At the DFT (r2SCAN) level, Ni3Ru2Pt4 (space group C2/m) shows an energy above the convex hull of 102 meV atom⁻¹, a cohesive energy (E_coh) of 5.47 eV atom⁻¹, a D(E_F) of 1.11 per eV per atom, an unenhanced Sommerfeld coefficient γ of 23.49 mJ/(mol K²), a mass per unit volume of 15.85 g/cm³ and a ΔH_f (incl. SOC) of 0.001 eV atom⁻¹.
According to PBEsol+DMFT, HfNbZn6 (space group P4/mmm) has a Sommerfeld constant of 9.512 mJ/(mol K²).
According to r²SCAN+rVV10, Cs2Cu2AuBr6 (space group C2/m) has an energy above the convex hull of 85 meV atom⁻¹, a cohesive energy (E_coh) of 2.98 eV atom⁻¹, a D(E_F) of 0.20 per eV per atom, an unenhanced Sommerfeld coefficient γ of 5.2 mJ/(mol K²), a mass per unit volume of 5.18 g/cm³ and a ΔH_f (incl. SOC) of -0.923 eV atom⁻¹.
At the r²SCAN+rVV10 level, Pb2PuI6 (space group C2/m) shows an energy above the convex hull of 55 meV atom⁻¹, a cohesive energy (E_coh) of 3.01 eV atom⁻¹, a D(E_F) of 0.09 per eV per atom, an unenhanced Sommerfeld coefficient γ of 1.80 mJ/(mol K²), a mass per unit volume of 6.17 g/cm³ and a ΔH_f (incl. SOC) of -0.853 eV atom⁻¹.
According to r²SCAN+rVV10, Y5PTe5 (space group C2/m) has an energy above the convex hull of 30 meV atom⁻¹, a cohesive energy (E_coh) of 5.14 eV atom⁻¹, a D(E_F) of 0.35 per eV per atom, an unenhanced Sommerfeld coefficient γ of 9.1 mJ/(mol K²), a mass per unit volume of 5.62 g/cm³ and a ΔH_f (incl. SOC) of -1.701 eV atom⁻¹.
According to PBEsol+DMFT, the LaRhPF (100) surface (space group P4/nmm) (d_slab = 3.9 Å) has a Sommerfeld constant of 3.712 mJ/(mol K²).
According to DFT (r2SCAN), Y3Sc4 (space group Immm) has an energy above the convex hull of 98 meV atom⁻¹, a cohesive energy (E_coh) of 3.97 eV atom⁻¹, a D(E_F) of 1.09 per eV per atom, an unenhanced Sommerfeld coefficient γ of 17.92 mJ/(mol K²) and a mass per unit volume of 3.70 g/cm³.
At the r²SCAN, harmonic level, Sr2Ag2ZrS5 (space group C2/m) shows an upper-to-lower edge frequency ratio of the lowest phonon band gap (r2SCAN, 1 if no gap) of 1, a r2SCAN ZPE of 29.6 meV atom⁻¹ and a S_vib(298 K, r2SCAN) of 372 J/(mol K).
At the self-consistent phonons (a learned potential corrected by r²SCAN+rVV10, on DFT's structure as the potential relaxed it when warm) level, KCuS (space group Cmcm) (temperature: 300) shows a vibrational entropy at room temperature from SCPH with an r2SCAN-corrected machine-learning potential of 112.5 J/(mol K), an onset temperature of phonon stability (SCPH, ML potential corrected to r²SCAN) of 0.0 K and a σ^A (300 K, SCPH, r2SCAN-corrected MLIP, no zero-point motion) of 0.29.
According to DFT (r2SCAN), Ir3Zn5 (space group Cmmm) has an energy above the convex hull of 49 meV atom⁻¹, a cohesive energy (E_coh) of 3.82 eV atom⁻¹, a D(E_F) of 0.35 per eV per atom, an unenhanced Sommerfeld coefficient γ of 6.64 mJ/(mol K²), a mass per unit volume of 13.73 g/cm³ and a ΔH_f (incl. SOC) of -0.217 eV atom⁻¹.
At the PBEsol+DMFT level, FeCoS2 (space group P-4m2) (cell parameters taken from MnCoS2) shows a Sommerfeld constant of 6.864 mJ/(mol K²).
According to DFT (r2SCAN), SrLaCuGaO5 (space group Cm) has a S_vib at 50 K of 16.2 J/(mol K), a S_vib at 100 K of 60.3 J/(mol K), a S_vib at 200 K of 146.7 J/(mol K), a S_vib at 298 K of 215.1 J/(mol K), a S_vib at 600 K of 355.5 J/(mol K) and a S_vib at 1000 K of 466.2 J/(mol K).
According to r²SCAN+rVV10, melt-quenched amorphous Ge16Sb19Te22S43 (at.%) (remark: a learned potential made the glass) has a lattice vibrational entropy at room temperature of 4.64 k_B per atom and a zero point energy E_ZP of 31.6 meV atom⁻¹.
According to DFT (r2SCAN), Cu4Zn (space group I4/m) has an energy above the convex hull of 3 meV atom⁻¹, a cohesive energy (E_coh) of 3.47 eV atom⁻¹, a D(E_F) of 0.27 per eV per atom, an unenhanced Sommerfeld coefficient γ of 3.25 mJ/(mol K²) and a mass per unit volume of 8.98 g/cm³.
At the r²SCAN+rVV10 level, La3SnN2 (space group Pmmn) shows an energy above the convex hull of 48 meV atom⁻¹, a cohesive energy (E_coh) of 5.62 eV atom⁻¹, a D(E_F) of 0.53 per eV per atom, an unenhanced Sommerfeld coefficient γ of 7.50 mJ/(mol K²), a mass per unit volume of 6.27 g/cm³ and a ΔH_f (incl. SOC) of -1.332 eV atom⁻¹.
At the PBEsol+DMFT level, Ni2Ag2In5Bi (space group P3m1) shows a Sommerfeld constant of 13.79 mJ/(mol K²).
At the a learned potential, harmonic, at constant volume, on a structure that the potential relaxed and DFT didn't level, FeTi2P3O12 (space group R3c) (element: Fe) shows a lattice specific heat C_v at 298 K (harmonic phonons, ML potential) of 290 J/(mol K).
According to DFT (r2SCAN), PtSi2 (space group Pnnm) has an isochoric heat capacity C_V at T = 50 K of 14.1 J/(mol K), an isochoric heat capacity C_V at T = 100 K of 34.5 J/(mol K), an isochoric heat capacity C_V at T = 200 K of 57.6 J/(mol K), an isochoric heat capacity C_V at T = 298 K of 65.7 J/(mol K), an isochoric heat capacity C_V at T = 600 K of 72.3 J/(mol K) and an isochoric heat capacity C_V at T = 1000 K of 73.8 J/(mol K).
At the PBEsol+DMFT level, Hf2ZrMoSi2 (space group Fmm2) shows a Sommerfeld constant of 9.498 mJ/(mol K²).
According to PBEsol+DMFT, Mg2Rh3In (space group Cmmm) has a Sommerfeld constant of 6.048 mJ/(mol K²).
According to PBEsol+DMFT, Zr4CoPt (space group I422) has a Sommerfeld constant of 23.322 mJ/(mol K²).
At the PBEsol+DMFT level, LiBa2RuO6 (space group Fm-3m) shows a Sommerfeld constant of 20.10 mJ/(mol K²).
At the DFT (r2SCAN) level, RuO2F (space group Pnna) shows a S_vib at 50 K of 6.4 J/(mol K), a S_vib at 100 K of 20.0 J/(mol K), a S_vib at 200 K of 50.4 J/(mol K), a S_vib at 298 K of 77.2 J/(mol K), a S_vib at 600 K of 136.8 J/(mol K) and a S_vib at 1000 K of 185.2 J/(mol K).
According to DFT (r2SCAN), PrCu2Ge2 (space group I4/mmm) has an energy above the convex hull of 0.0 meV atom⁻¹, a D(E_F) of 0.25 per eV per atom, an unenhanced Sommerfeld coefficient γ of 2.95 mJ/(mol K²) and a mass per unit volume of 7.77 g/cm³.